Crystal & Space group & Case & Theory & Remark & Result \\
\hline
C$_{14}$H$_{10}$Br$_2$Cu$_2$N$_4$ & C2/c & point defect $\mathrm{O_{N}}$, frac. coords [0.07, 0.27, 0.09], Wyckoff symbol 8f & r2SCAN+rVV10 with HSE06 band edges & further charges may be stable & number of unpaired electrons per defect of charge 0 1 \\
Au$_2$SrO$_4$ & I4$_1$/a & point defect $\mathrm{H_{i}}$ & r2SCAN with HSE06 band edges & - & number of unpaired electrons per defect of charge +1 0.00; number of unpaired electrons per defect of charge 0 1; number of unpaired electrons per defect of charge -1 0.00 \\
CaHfTi2O7 & P-1 & Al on Ti's site, site 2i at 0.37 0.13 0.75 & r2SCAN with HSE06 band edges & - & number of unpaired electrons per defect of charge +1 0.00; number of unpaired electrons per defect of charge 0 1; number of unpaired electrons per defect of charge -1 0.00 \\
stannite-type CZGeS & - & point defect $\mathrm{V_{Ge}}$ & r2SCAN with HSE06 band edges & - & number of unpaired electrons per defect of charge +2 0.00; number of unpaired electrons per defect of charge 0 0.00; number of unpaired electrons per defect of charge -1 1; number of unpaired electrons per defect of charge -2 2; number of unpaired electrons per defect of charge -3 1 \\
CsNaTe & P4/nmm & Te vacancy & r2SCAN+rVV10 with HSE06 band edges & further charges may be stable & number of unpaired electrons per defect of charge +2 0.00; number of unpaired electrons per defect of charge +1 1; number of unpaired electrons per defect of charge 0 0.00 \\
GaInZn$_3$O$_6$ & R3m & point defect $\mathrm{V_{Zn}}$, site 3a: 0 0 0.12 & r2SCAN with HSE06 band edges & - & number of unpaired electrons per defect of charge +3 1; number of unpaired electrons per defect of charge 0 2; number of unpaired electrons per defect of charge -1 1; number of unpaired electrons per defect of charge -2 0.00 \\
hafnium iodide & C2/c & point defect $\mathrm{Li_{i}}$ & r2SCAN+rVV10 with HSE06 band edges & further charges may be stable & number of unpaired electrons per defect of charge +1 0.00; number of unpaired electrons per defect of charge 0 1 \\
Cs4Mg3H10 & Cmce & Sc on Mg's site, site 8f at 0 0.12 0.84 & r2SCAN with HSE06 band edges & further charges may be stable & number of unpaired electrons per defect of charge +1 0.00; number of unpaired electrons per defect of charge 0 1; number of unpaired electrons per defect of charge -1 2 \\
In$_2$Bi$_4$S$_9$ & P$\bar{3}$c1 & point defect $\mathrm{Sn_{In}}$ & r2SCAN+rVV10 with HSE06 band edges & - & number of unpaired electrons per defect of charge +1 0.00; number of unpaired electrons per defect of charge 0 1; number of unpaired electrons per defect of charge -1 0.00 \\
Al$_2$Mg$_2$Se$_5$ & P$\bar{3}$m1 & point defect $\mathrm{Li_{Mg}}$ & r2SCAN+rVV10 with HSE06 band edges & further charges may be stable & number of unpaired electrons per defect of charge 0 1; number of unpaired electrons per defect of charge -1 0.00 \\
double perovskite MoMgBa$_2$O$_6$ & - & point defect $\mathrm{La_{Ba}}$ & r2SCAN with HSE06 band edges & further charges may be stable & number of unpaired electrons per defect of charge +1 0.00; number of unpaired electrons per defect of charge 0 1 \\
In$_4$As$_3$P & Pmm2 & point defect $\mathrm{P_{i}}$ & r2SCAN+rVV10 with HSE06 band edges & - & number of unpaired electrons per defect of charge +1 0.00; number of unpaired electrons per defect of charge 0 1 \\
strontium yttrium tantalate & P2$_1$/c & point defect $\mathrm{V_{Sr}}$ & r2SCAN with HSE06 band edges & - & number of unpaired electrons per defect of charge +4 0.00; number of unpaired electrons per defect of charge +1 1; number of unpaired electrons per defect of charge 0 0.00; number of unpaired electrons per defect of charge -1 1; number of unpaired electrons per defect of charge -2 0.00 \\
MgTi$_2$O$_{10}$P$_2$ & P2$_1$/c & point defect $\mathrm{Ti_{Mg}}$ & r2SCAN with HSE06 band edges & further charges may be stable & number of unpaired electrons per defect of charge +2 0.00; number of unpaired electrons per defect of charge +1 1 \\
high-temperature barium metasilicate & - & point defect $\mathrm{N_{O}}$, site 4a: 0.18 0.28 0.54 & r2SCAN with HSE06 band edges & - & number of unpaired electrons per defect of charge +1 0.00; number of unpaired electrons per defect of charge 0 1; number of unpaired electrons per defect of charge -1 0.00 \\
WSc$_2$O$_6$ & P4$_2$/mnm & point defect $\mathrm{V_{Sc}}$ & r2SCAN with HSE06 band edges & - & number of unpaired electrons per defect of charge +3 0.00; number of unpaired electrons per defect of charge +2 1; number of unpaired electrons per defect of charge -3 0.00 \\